DFT results

At the r2SCAN+U level, BaV4O9 (barium vanadium oxide) (space group P2/c) shows a phonon contribution to the entropy (T = 50 K) of 20 J/(mol K), a phonon contribution to the entropy (T = 100 K) of 64 J/(mol K), a phonon contribution to the entropy (T = 200 K) of 168 J/(mol K), a phonon contribution to the entropy (T = 298 K) of 260 J/(mol K), a phonon contribution to the entropy (T = 600 K) of 465 J/(mol K) and a phonon contribution to the entropy (T = 1000 K) of 634 J/(mol K). At the r²SCAN level, α-Ba2P2O7 shows a phonon contribution to the entropy (T = 50 K) of 24 J/(mol K), a phonon contribution to the entropy (T = 100 K) of 76 J/(mol K), a phonon contribution to the entropy (T = 200 K) of 164 J/(mol K), a phonon contribution to the entropy (T = 298 K) of 232 J/(mol K), a phonon contribution to the entropy (T = 600 K) of 383 J/(mol K) and a phonon contribution to the entropy (T = 1000 K) of 512 J/(mol K). At the r2SCAN+U level, Sr2CoReO6 (strontium cobalt rhenium oxide) (space group R-3) shows a phonon contribution to the entropy (T = 50 K) of 22 J/(mol K), a phonon contribution to the entropy (T = 100 K) of 72 J/(mol K), a phonon contribution to the entropy (T = 200 K) of 169 J/(mol K), a phonon contribution to the entropy (T = 298 K) of 245 J/(mol K), a phonon contribution to the entropy (T = 600 K) of 401 J/(mol K) and a phonon contribution to the entropy (T = 1000 K) of 524 J/(mol K). According to r2SCAN+U, Na2Fe(SO4)F3 (space group P21/m) has a phonon contribution to the entropy (T = 50 K) of 24 J/(mol K), a phonon contribution to the entropy (T = 100 K) of 76 J/(mol K), a phonon contribution to the entropy (T = 200 K) of 172 J/(mol K), a phonon contribution to the entropy (T = 298 K) of 248 J/(mol K), a phonon contribution to the entropy (T = 600 K) of 408 J/(mol K) and a phonon contribution to the entropy (T = 1000 K) of 539 J/(mol K). At the r²SCAN level, the Tm-Cu-In compound Tm2Cu2In (space group P4/mbm) shows a phonon contribution to the entropy (T = 50 K) of 32.0 J/(mol K), a phonon contribution to the entropy (T = 100 K) of 88.5 J/(mol K), a phonon contribution to the entropy (T = 200 K) of 165.0 J/(mol K), a phonon contribution to the entropy (T = 298 K) of 213.0 J/(mol K), a phonon contribution to the entropy (T = 600 K) of 299.0 J/(mol K) and a phonon contribution to the entropy (T = 1000 K) of 362.5 J/(mol K). According to r2SCAN+rVV10, Ni3P2Se8 (space group P-3m1) has a phonon contribution to the entropy (T = 50 K) of 68 J/(mol K), a phonon contribution to the entropy (T = 100 K) of 170 J/(mol K), a phonon contribution to the entropy (T = 200 K) of 332 J/(mol K), a phonon contribution to the entropy (T = 298 K) of 445 J/(mol K), a phonon contribution to the entropy (T = 600 K) of 660 J/(mol K) and a phonon contribution to the entropy (T = 1000 K) of 823 J/(mol K). At the r²SCAN level, BaWTeO5F2 (space group P2_1/c) shows a phonon contribution to the entropy (T = 50 K) of 31 J/(mol K), a phonon contribution to the entropy (T = 100 K) of 83 J/(mol K), a phonon contribution to the entropy (T = 200 K) of 175 J/(mol K), a phonon contribution to the entropy (T = 298 K) of 247 J/(mol K), a phonon contribution to the entropy (T = 600 K) of 399 J/(mol K) and a phonon contribution to the entropy (T = 1000 K) of 520 J/(mol K). At the r2SCAN+rVV10 level, Ca2PbAlF9 (space group P-1) shows a phonon contribution to the entropy (T = 50 K) of 27 J/(mol K), a phonon contribution to the entropy (T = 100 K) of 86 J/(mol K), a phonon contribution to the entropy (T = 200 K) of 209 J/(mol K), a phonon contribution to the entropy (T = 298 K) of 309 J/(mol K), a phonon contribution to the entropy (T = 600 K) of 515 J/(mol K) and a phonon contribution to the entropy (T = 1000 K) of 676 J/(mol K). At the r²SCAN level, the Sc-Ir-Sn compound Sc3Ir4Sn (space group R-3m) shows a phonon contribution to the entropy (T = 50 K) of 29.6 J/(mol K), a phonon contribution to the entropy (T = 100 K) of 96.0 J/(mol K), a phonon contribution to the entropy (T = 200 K) of 202.4 J/(mol K), a phonon contribution to the entropy (T = 298 K) of 275.2 J/(mol K), a phonon contribution to the entropy (T = 600 K) of 410.4 J/(mol K) and a phonon contribution to the entropy (T = 1000 K) of 511.2 J/(mol K). According to r²SCAN, Cu2Mg11O13 (copper magnesium oxide) (space group C2/m) has a phonon contribution to the entropy (T = 50 K) of 8 J/(mol K), a phonon contribution to the entropy (T = 100 K) of 49 J/(mol K), a phonon contribution to the entropy (T = 200 K) of 218 J/(mol K), a phonon contribution to the entropy (T = 298 K) of 390 J/(mol K), a phonon contribution to the entropy (T = 600 K) of 777 J/(mol K) and a phonon contribution to the entropy (T = 1000 K) of 1092 J/(mol K). At the r²SCAN level, Sr3EuRhO6 (space group R-3c) shows a phonon contribution to the entropy (T = 50 K) of 18 J/(mol K), a phonon contribution to the entropy (T = 100 K) of 69 J/(mol K), a phonon contribution to the entropy (T = 200 K) of 176 J/(mol K), a phonon contribution to the entropy (T = 298 K) of 262 J/(mol K), a phonon contribution to the entropy (T = 600 K) of 436 J/(mol K) and a phonon contribution to the entropy (T = 1000 K) of 572 J/(mol K). According to r2SCAN+U, BiCrWO6 (bismuth chromium tungsten oxide) (space group P4_2nm) has a phonon contribution to the entropy (T = 50 K) of 15.3 J/(mol K), a phonon contribution to the entropy (T = 100 K) of 49.5 J/(mol K), a phonon contribution to the entropy (T = 200 K) of 122.4 J/(mol K), a phonon contribution to the entropy (T = 298 K) of 184.5 J/(mol K), a phonon contribution to the entropy (T = 600 K) of 319.5 J/(mol K) and a phonon contribution to the entropy (T = 1000 K) of 429.3 J/(mol K).